Calculated properties

ZnSb2 (P-3m1) / r2SCAN meta-GGA / unit-cell volume 73.98 Å³ / number of formula units Z 1 / volume per atom 24.66 Å³
BeCO3 (Cc) / r²SCAN+rVV10 / volume of the unit cell (Z = 4) 209.0 Å³ / volume per atom 10.45 Å³
Ta3Mo2N2 (I4/mmm) / r2SCAN meta-GGA / unit cell volume 183.5 Å³ / number of atoms in the cell 14 / volume per atom 13.11 Å³
BaSiF6 (R-3m) / HSE06 hybrid DFT / unit cell volume (hexagonal axes) 319.8 Å³ / number of atoms in the cell 24
Pb2STe (I-42d) / HSE06 hybrid DFT / cell volume V 665.7 Å³ / number of formula units Z 4 / volume per atom 41.60 Å³
Ti2TaVN2 (P4mm) / DFT (PBEsol) / conventional cell volume 69.87 Å³ / number of formula units Z 1 / volume per atom 11.64 Å³
NiIn2AlO6 (R3) / CHGNet 0.3.0 (machine-learned potential) / unit cell volume (hexagonal axes) 332.5 Å³ / number of atoms in the cell 30
SrAgAlSn2 (I-4m2) / r2SCAN meta-GGA / cell volume V 259.3 Å³ / number of atoms in the cell 10 / volume per atom 25.93 Å³
RbKNaSb (F-43m) / HSEsol / unit cell volume (16 atoms) 534.1 Å³
Cd6S5Se (R3m) / PET-OMAD-S (machine-learned potential) / volume of the conventional unit cell (hexagonal axes, 36 atoms) 910.2 Å³
Ca6Pd5Pt (Cmmm) / r2SCAN meta-GGA / cell volume V 512.9 Å³ / number of atoms in the cell 24 / volume per atom 21.37 Å³
Ti3WCu2 (P4/mmm) / HISS / cell volume (6 atoms) 90.09 Å³